Simulation summary

We ran r2SCAN+rVV10 on triclinic C30H30CoN4O10 (P-1) and found that its average Bader charge of N is -0.24 e, its average Bader charge of H is 0.10 e, its average Bader charge of Co is 1.43 e, its average Bader charge of C is 0.16 e and its average Bader charge of O is -0.83 e.
When trigonal Be3PoTe2 (P3m1) (temperature: 300) is calculated with r2SCAN+rVV10, the r2SCAN BTE lattice thermal conductivity along c at 300 K is 26.96 W/m-K.
When AgCuPu2O8 (P-1) is calculated with r2SCAN, the calculated band-gap energy is 0.53 eV.
When the (210) surface of Gd2GeO5 (Pnma) (ending in 3 O over 2 O, from the bulk band edges) is calculated with HSE06, the surface electron affinity is 1.90 eV.
When CaMn6SiO12 (I41/acd) is calculated with r2SCAN+U, the density ρ is 4.59 g cm⁻³ and the energy above the lowest-energy combination of other phases is -12 meV per atom. Measurements on it find a density of 4.65 g/cm³ (neltnerite, X-ray cell).
We ran r2SCAN+U shifted to the HSE06 gap on CsMgCrF6 (P312) and found that its direct optical absorption onset E_onset at 1 μm⁻¹ is 5.97 eV, its calculated energy difference ΔE (absorption onset minus band gap) is 0.05 eV, its direct optical absorption onset E_onset at 10 μm⁻¹ is 8.42 eV, its direct optical absorption coefficient α at λ = 589 nm is 0.00 per μm and its theoretical maximum power conversion efficiency of a 0.5 μm thick solar cell from direct absorption is 0.0 %.
We ran r2SCAN+rVV10 shifted to the HSE06 gap on RbYSnCl6 (P312) and found that its ordinary refractive index at 589 nm is 1.85 and its n (E ∥ c, λ = 589 nm) is 1.78.
When monoclinic AuBa2Ir (P21/m) is calculated with r2SCAN, the average interband contribution to Im(ε) in the 800–2500 nm range is 20.
We ran WC on rhombohedral AlPSi (R3m) and found that its calculated minimum direct band gap is 1.802 eV.
We ran r2SCAN on orthorhombic Lu2O6W (P212121) (remark: signs depend on the cell's orientation) and found that its d14 is 2.3 pC/N, its d25 is 10.2 pC/N and its d36 is -0.8 pC/N.
When rhombohedral F6OSi2 (R-3) is calculated with HSE06, the calculated band-gap energy is 9.43 eV.
When rhombohedral As2CaU (R-3m) is calculated with r2SCAN+rVV10, the shortest U–As distance is 2.90 Å and the shortest Ca–As distance is 3.02 Å.
We ran r2SCAN on rhombohedral MgO3Pd (R3c) and found that its bulk modulus is 187 GPa.
When monoclinic lanthanum calcium oxoborate (Ca4LaO(BO3)3) (Cm) is calculated with r2SCAN with HSE06 band edges (remark: only lower bounds), the p-type pinning energy E_pin(p) − E_VBM is 1.84 eV and the n-type pinning energy below the conduction band minimum is 1.67 eV.
When C18H24CuN2O16S2 (P-1) is calculated with r2SCAN+rVV10, the Cu magnetic moment is 0.72 μ_B.
We ran r2SCAN+U on BaNiFeF7 (Cc) and found that its density of states effective mass for electrons is 36 m0, its CB effective density of states at 300 K is 5.5e+21 cm^-3, its energy difference from the first conduction band to the next with the same spin is 0.00 eV, its DOS effective mass m*_DOS (holes) is 28 m0, its effective density of states in the valence band at 300 K is 3.6e+21 cm^-3 and its VB1–VB2 splitting in the spin channel of the VBM is 0.00 eV.